Calculated properties

compound & space group & method & unit cell volume (8 atoms) [Å³] \\
\hline
rock-salt VC & Fm-3m & DFT-PBE & 71.81 \\